| formula | symmetry | case | functional | remark | result |
|---|---|---|---|---|---|
| RbKS | Pnma | hole transport | HSE06 with spin–orbit coupling | - | Seebeck coefficient at room temperature and a carrier concentration of 1e+18 cm⁻³ 662 μV/K; Seebeck coefficient at room temperature and a carrier concentration of 1e+19 cm⁻³ 465 μV/K; Seebeck coefficient at room temperature and a carrier concentration of 1e+20 cm⁻³ 274 μV/K; Seebeck coefficient at room temperature and a carrier concentration of 1e+21 cm⁻³ 122 μV/K |
| YTaO4 | P21/c | electrons | r2SCAN with spin–orbit coupling | - | Seebeck coefficient at room temperature and a carrier concentration of 1e+18 cm⁻³ -698 μV/K; Seebeck coefficient at room temperature and a carrier concentration of 1e+19 cm⁻³ -500 μV/K; Seebeck coefficient at room temperature and a carrier concentration of 1e+20 cm⁻³ -303 μV/K; Seebeck coefficient at room temperature and a carrier concentration of 1e+21 cm⁻³ -119 μV/K |
| YSi₃N₅ | P2₁2₁2₁ | n-type carriers | r2SCAN with spin–orbit coupling | - | Seebeck coefficient at room temperature and a carrier concentration of 1e+18 cm⁻³ -707 μV/K; Seebeck coefficient at room temperature and a carrier concentration of 1e+19 cm⁻³ -509 μV/K; Seebeck coefficient at room temperature and a carrier concentration of 1e+20 cm⁻³ -316 μV/K; Seebeck coefficient at room temperature and a carrier concentration of 1e+21 cm⁻³ -144 μV/K |
| Cu₂CdSnTeSe₃ | Cm | n-type carriers | HSE06 with spin–orbit coupling | - | Seebeck coefficient at room temperature and a carrier concentration of 1e+18 cm⁻³ -190 μV/K; Seebeck coefficient at room temperature and a carrier concentration of 1e+19 cm⁻³ -61 μV/K; Seebeck coefficient at room temperature and a carrier concentration of 1e+20 cm⁻³ -39 μV/K |
| InSb₃S₆ | P2₁/m | n-type carriers | r2SCAN with spin–orbit coupling | - | Seebeck coefficient at room temperature and a carrier concentration of 1e+18 cm⁻³ -543 μV/K; Seebeck coefficient at room temperature and a carrier concentration of 1e+19 cm⁻³ -345 μV/K; Seebeck coefficient at room temperature and a carrier concentration of 1e+20 cm⁻³ -146 μV/K; Seebeck coefficient at room temperature and a carrier concentration of 1e+21 cm⁻³ -40 μV/K |
| SrCu₄As₂ | R3̄m | n-type carriers | r2SCAN with spin–orbit coupling | The undoped crystal's own electrons and holes change the coefficient by 10 μV/K or more up to 10²¹ per cm³ at 300 K, up to 10²¹ at 600 K and up to 10²¹ at 900 K, and the second set's often at heavier doping and lower temperature too. Those values hang on the overlap, and on giving electrons and holes the same relaxation time. r2SCAN can close a real gap. HSE06 gives these bands no gap | Seebeck coefficient at room temperature and a carrier concentration of 1e+18 cm⁻³ -13 μV/K; Seebeck coefficient at room temperature and a carrier concentration of 1e+19 cm⁻³ -13 μV/K; Seebeck coefficient at room temperature and a carrier concentration of 1e+20 cm⁻³ -13 μV/K; Seebeck coefficient at room temperature and a carrier concentration of 1e+21 cm⁻³ -9 μV/K |
| carlfriesite (CaTe₃O₈) | - | n-type carriers | HSE06 with spin–orbit coupling | - | Seebeck coefficient at room temperature and a carrier concentration of 1e+18 cm⁻³ -424 μV/K; Seebeck coefficient at room temperature and a carrier concentration of 1e+19 cm⁻³ -237 μV/K; Seebeck coefficient at room temperature and a carrier concentration of 1e+20 cm⁻³ -123 μV/K; Seebeck coefficient at room temperature and a carrier concentration of 1e+21 cm⁻³ -63 μV/K |
| TlC₃H₂S | P1̄ | n-type carriers | r2SCAN with spin–orbit coupling | - | Seebeck coefficient at room temperature and a carrier concentration of 1e+18 cm⁻³ -466 μV/K; Seebeck coefficient at room temperature and a carrier concentration of 1e+19 cm⁻³ -276 μV/K; Seebeck coefficient at room temperature and a carrier concentration of 1e+20 cm⁻³ -138 μV/K; Seebeck coefficient at room temperature and a carrier concentration of 1e+21 cm⁻³ -56 μV/K |